{"compound": "Ag2KSbBr6", "space_group": "R3", "method": "r2SCAN+SOC", "SOC-induced valence-band spin splitting [meV]": 8, "linear-in-k valence-band spin-splitting parameter [eV Å]": 0.08, "spin-splitting energy ΔE (CB) [meV]": 49, "conduction-band spin-splitting constant α [eV Å]": 0.45}
{"compound": "CdICl2", "space_group": "P-1", "method": "r2SCAN+SOC", "SOC-induced valence-band spin splitting [meV]": 0.00, "linear-in-k valence-band spin-splitting parameter [eV Å]": 0.00, "spin-splitting energy ΔE (CB) [meV]": 0.00, "conduction-band spin-splitting constant α [eV Å]": 0.00}
{"compound": "C11H12N4", "space_group": "C2/c", "method": "r2SCAN+SOC", "SOC-induced valence-band spin splitting [meV]": 0.00, "linear-in-k valence-band spin-splitting parameter [eV Å]": 0.00, "spin-splitting energy ΔE (CB) [meV]": 0.00, "conduction-band spin-splitting constant α [eV Å]": 0.00}
{"compound": "HfSr2Se4", "space_group": "Pbam", "method": "r2SCAN+SOC", "SOC-induced valence-band spin splitting [meV]": 0.00, "linear-in-k valence-band spin-splitting parameter [eV Å]": 0.00, "spin-splitting energy ΔE (CB) [meV]": 0.00, "conduction-band spin-splitting constant α [eV Å]": 0.00}
{"compound": "SrYAgS3", "space_group": "P21/m", "method": "r2SCAN+SOC", "SOC-induced valence-band spin splitting [meV]": 0.00, "linear-in-k valence-band spin-splitting parameter [eV Å]": 0.00, "spin-splitting energy ΔE (CB) [meV]": 0.00, "conduction-band spin-splitting constant α [eV Å]": 0.00}
{"compound": "C20H26N4O6S2", "space_group": "P-1", "method": "r2SCAN+SOC", "SOC-induced valence-band spin splitting [meV]": 0.00, "linear-in-k valence-band spin-splitting parameter [eV Å]": 0.00, "spin-splitting energy ΔE (CB) [meV]": 0.00, "conduction-band spin-splitting constant α [eV Å]": 0.00}
{"compound": "perovskite ZrLaO2N", "method": "r2SCAN+SOC", "SOC-induced valence-band spin splitting [meV]": 0.00, "linear-in-k valence-band spin-splitting parameter [eV Å]": 0.00, "spin-splitting energy ΔE (CB) [meV]": 0.00, "conduction-band spin-splitting constant α [eV Å]": 0.00}
{"compound": "W2Sr5N7", "space_group": "P-1", "method": "r2SCAN+SOC", "SOC-induced valence-band spin splitting [meV]": 0.00, "linear-in-k valence-band spin-splitting parameter [eV Å]": 0.00, "spin-splitting energy ΔE (CB) [meV]": 0.00, "conduction-band spin-splitting constant α [eV Å]": 0.00}
{"compound": "Cd2SrCl6", "space_group": "P-31m", "method": "r2SCAN+SOC", "SOC-induced valence-band spin splitting [meV]": 0.00, "linear-in-k valence-band spin-splitting parameter [eV Å]": 0.00, "spin-splitting energy ΔE (CB) [meV]": 0.00, "conduction-band spin-splitting constant α [eV Å]": 0.00}
{"compound": "SnBrCl", "space_group": "Pnma", "method": "r2SCAN+SOC", "SOC-induced valence-band spin splitting [meV]": 0.00, "linear-in-k valence-band spin-splitting parameter [eV Å]": 0.00, "spin-splitting energy ΔE (CB) [meV]": 0.00, "conduction-band spin-splitting constant α [eV Å]": 0.00}
{"compound": "C5H10Cl2O2", "space_group": "Cc", "method": "r2SCAN+SOC", "SOC-induced valence-band spin splitting [meV]": 0.00, "spin-splitting energy ΔE (CB) [meV]": 1}
{"compound": "ZrRb2Se3", "space_group": "Cmcm", "method": "r2SCAN+SOC", "SOC-induced valence-band spin splitting [meV]": 0.00, "linear-in-k valence-band spin-splitting parameter [eV Å]": 0.00, "spin-splitting energy ΔE (CB) [meV]": 0.00, "conduction-band spin-splitting constant α [eV Å]": 0.00}